formula & space group & theory & film k at 193 nm & thin-film refractive index (n) at λ = 193 nm \\
\hline
TiV2O7 & Pa-3 & r2SCAN with the gap of HSE06, with independent particles & 1.24 & 1.54 \\
gadolinium zirconate pyrochlore & - & r2SCAN with the gap of HSE06, with independent particles & 0.40 & 2.84 \\